{"compound": "AgAl0.875Ga0.125Se2", "space_group": "I-42d", "system": "random alloy", "method": "DFT (r2SCAN)", "mixing enthalpy [meV/atom]": 0.3, "regular-solution interaction parameter [eV per shared site]": 0.013, "ρ_calc [g/cm³]": 5.02, "relative volume deviation from Vegard's law [%]": 0.0}
{"compound": "Nb1.167V3.833Se4", "space_group": "I4/m", "system": "random alloy", "method": "DFT (r2SCAN)", "mixing enthalpy [meV/atom]": 51.7, "regular-solution interaction parameter [eV per shared site]": 0.520, "ρ_calc [g/cm³]": 6.14, "relative volume deviation from Vegard's law [%]": 0.4}
{"compound": "CaV0.5Fe0.5O3", "space_group": "Pnma", "system": "random alloy", "method": "r2SCAN+U", "mixing enthalpy [meV/atom]": -86.6, "regular-solution interaction parameter [eV per shared site]": -1.733, "net spin magnetic moment per atom [μ_B/atom]": 0.00, "ρ_calc [g/cm³]": 4.20, "relative volume deviation from Vegard's law [%]": 4.0}
{"compound": "Pb0.938Fe0.062S", "space_group": "Fm-3m", "system": "random alloy", "method": "r2SCAN+rVV10", "mixing enthalpy [meV/atom]": 21.3, "regular-solution interaction parameter [eV per shared site]": 0.728, "net spin magnetic moment per atom [μ_B/atom]": 0.00, "ρ_calc [g/cm³]": 7.38, "relative volume deviation from Vegard's law [%]": 1.8}
{"compound": "AgIn(Te0.25Se0.75)2", "space_group": "I-42d", "system": "random alloy", "method": "r2SCAN+rVV10", "mixing enthalpy [meV/atom]": 6.5, "regular-solution interaction parameter [eV per shared site]": 0.069, "ρ_calc [g/cm³]": 5.81, "relative volume deviation from Vegard's law [%]": -0.2}
{"compound": "BPAs (As fraction 0.631)", "space_group": "F-43m", "system": "random alloy", "method": "DFT (r2SCAN)", "mixing enthalpy [meV/atom]": 10.4, "regular-solution interaction parameter [eV per shared site]": 0.090, "ρ_calc [g/cm³]": 4.47, "relative volume deviation from Vegard's law [%]": -0.1}